DFT results

r2SCAN+U predicts that Mn<sub>3</sub>YBa<sub>4</sub>O<sub>12</sub> (space group R-3m) (for T = 300 K) has a frequency below which heat is carried (50%) of 63 cm-1 and a frequency below which heat is carried (90%) of 229 cm-1.
r2SCAN+U predicts that VGa<sub>2</sub>O<sub>4</sub> (space group Imma) (for T = 300 K) has a frequency below which heat is carried (50%) of 79 cm-1 and a frequency below which heat is carried (90%) of 194 cm-1.
r²SCAN gives SnZn<sub>2</sub>GeN<sub>4</sub> (space group Pmn2<sub>1</sub>) (for T = 600 K) a frequency below which heat is carried (50%) of 65 cm-1 and a frequency below which heat is carried (90%) of 145 cm-1.
r²SCAN gives RhLi<sub>3</sub>H<sub>4</sub> (space group Cmcm) (for T = 300 K) a frequency below which heat is carried (50%) of 66 cm-1 and a frequency below which heat is carried (90%) of 231 cm-1.